crystal & symmetry & case & method & remark & magnetization M [μB/atom] \\
\hline
C2Na2Pd & P4/mmm & - & r2SCAN meta-GGA & - & 0.00 \\
AsCsF6 & R-3m & - & r2SCAN meta-GGA & - & 0.00 \\
RhCo & R-3m & (10-10) surface, 4.6 Å film & r2SCAN meta-GGA & - & 1.63 \\
B2FeW2 & P4/mbm & - & r2SCAN meta-GGA & - & 0.00 \\
B6Ir4Na3Pd2 & C222 & - & r2SCAN meta-GGA & - & 0.00 \\
Li2CdSi & R-3m & - & r2SCAN meta-GGA & - & 0.00 \\
AsCo3O8 & C2/m & - & r2SCAN+U & - & 0.00 \\
Cl6CrCs2Pb & C2/c & - & r2SCAN+U+rVV10 & the magnetic order is undecided & 0.40 \\
Ba2N2Te & C2/m & - & r2SCAN+D3 & - & 0.08 \\
Bi2ReZr6 & P-62m & - & r2SCAN meta-GGA & the magnetic order is undecided & 0.06 \\
Ruddlesden–Popper Cs2I4Sn & - & - & r2SCAN+rVV10 & - & 0.00 \\
Sr2YNbO6 & Fm-3m & - & r2SCAN meta-GGA & - & 0.00 \\
ClOSc & Pmmn & - & r2SCAN meta-GGA & - & 0.00 \\
Ba2PtSi3 & P6/mmm & - & DFT (PBE) & - & 0.00 \\
CaDy2S6Th & P21/m & - & r2SCAN meta-GGA & 4f moments left out & 0.00 \\
Ba2Cu8S7 & I-4m2 & - & r2SCAN meta-GGA & - & 0.00 \\
F22GeIn3Lu3 & R-3 & - & r2SCAN meta-GGA & - & 0.00 \\
AsCrNa2 & Cmcm & - & r2SCAN meta-GGA & - & 0.00 \\
Ni4P2Zr & P42/mnm & - & r2SCAN meta-GGA & - & 0.00 \\
Rb2Rh4P3 & I4/mmm & - & r2SCAN meta-GGA & - & 0.00 \\
Be4IrZr & F-43m & - & r2SCAN meta-GGA & - & 0.00 \\
CdCu2O2 & P41212 & - & HSE06 hybrid DFT & - & 0.00 \\
OsPtTb6 & P21/m & - & r2SCAN meta-GGA & 4f moments left out & 0.00 \\
C2Na2 & I4/mmm & - & r2SCAN meta-GGA & - & 0.00 \\
NiAl & P213 & - & r2SCAN meta-GGA & - & 0.00 \\
BaY2In3 & P4/mmm & - & DFT (PBE) & - & 0.00 \\
Cr3Li3O8Si & P2/m & - & r2SCAN+U & - & 0.00 \\
CuGe3Sr & I4mm & - & r2SCAN meta-GGA & - & 0.00 \\
NbS2Se & P21/m & - & r2SCAN+rVV10 & - & 0.00 \\
Pt2SiSn & Pmn21 & - & r2SCAN meta-GGA & - & 0.00 \\
AlBe3LiS5 & P1 & - & r2SCAN meta-GGA & - & 0.00 \\
BaFe7La & R-3m & - & DFT (PBE) & - & 1.77 \\